Calculated properties

## AgBiP2S6 in P-1, S vacancy, site 2i at 0.18 0.82 0.08, in the growth that favours it most
r2SCAN+rVV10 with HSE06 band edges results
remark: further charges may be stable
midgap formation energy: 0.87 eV

## K₃NbSe₄ (potassium niobium selenide) in Pnma, no. 62, molybdenum substituting for niobium (Mo_Nb), at the chemical potential limit most favorable to the defect
r2SCAN+rVV10 with HSE06 band edges results
midgap formation energy: -0.06 eV

## ordered Sr₀.₅Ca₀.₅O in I4₁/amd, no. 141, fluorine substituting for oxygen (F_O), at the chemical potential limit most favorable to the defect
r2SCAN with HSE06 band edges results
remark: further charges may be stable
midgap formation energy: -1.00 eV

## InGaAs2 in I-42d, As vacancy, in the growth that favours it most
r2SCAN+rVV10 with HSE06 band edges results
remark: further charges may be stable
midgap formation energy: 1.90 eV

## Ag2BeSiSe4 in I-4, Si on Se's site, in the growth that favours it most
r2SCAN with HSE06 band edges results
remark: further charges may be stable
midgap formation energy: 2.92 eV

## C8H14ClGaN6S2 in P-1, H vacancy, site 2i at 0.22 0.23 0.76, in equilibrium with the phases into which the crystal would decompose
r2SCAN+rVV10 with HSE06 band edges results
midgap formation energy: 0.83 eV

## CuAlSeS in I2₁2₁2₁, no. 24, nitrogen substituting for sulfur (N_S), at the chemical potential limit most favorable to the defect
r2SCAN with HSE06 band edges results
remark: further charges may be stable
midgap formation energy: 1.43 eV

## Mg₂ZnP₂ (magnesium zinc phosphide) in P3m1, no. 156, vacant phosphorus site (Va_P), Wyck. 1a, frac. coords. 0 0 0.61, most defect-favoring growth limit
r2SCAN with HSE06 band edges results
remark: further charges may be stable
midgap formation energy: 2.07 eV

## CdGeP₂ chalcopyrite, phosphorus antisite on the germanium site (P_Ge), at the chemical potential limit most favorable to the defect
r2SCAN with HSE06 band edges results
midgap formation energy: 0.84 eV

## Lu3Ga5O12 in Ia-3d, interstitial Ga, in the growth that favours it most
r2SCAN with HSE06 band edges results
midgap formation energy: 2.23 eV

## Nb2Ir2GaSb in I-42d, C on Sb's site, in the growth that favours it most
r2SCAN with HSE06 band edges results
midgap formation energy: 5.27 eV

## Na2Ca3Si6O16 in P-1, Na on Ca's site, site 2i at 0.47 0.62 0.62, in the growth that favours it most
r2SCAN with HSE06 band edges results
remark: further charges may be stable
midgap formation energy: 0.02 eV

## ordered AgAlTe₀.₅Se₁.₅ in C2, no. 5, vacant selenium site (Va_Se), 4c site at fractional coordinates (0.25, 0.27, 0.71), growth optimized for forming this defect
r2SCAN+rVV10 with HSE06 band edges results
midgap formation energy: 1.76 eV

## VRuAs in F-43m, O on As's site, in the growth that favours it most
r2SCAN with HSE06 band edges results
midgap formation energy: 5.28 eV

## Hf₂Pd₂AlSb (hafnium palladium aluminum antimonide) in I4̄2d, no. 122, vacant antimony site (Va_Sb), at the chemical potential limit most favorable to the defect
r2SCAN with HSE06 band edges results
midgap formation energy: 3.48 eV

## Tm₃B₅O₁₂ in Pmna, no. 53, carbon substituting for oxygen (C_O), 4g site at (0.25, 0.34, 0.25), under growth conditions most favorable to the defect
r2SCAN with HSE06 band edges results
remark: further charges may be stable
midgap formation energy: 4.38 eV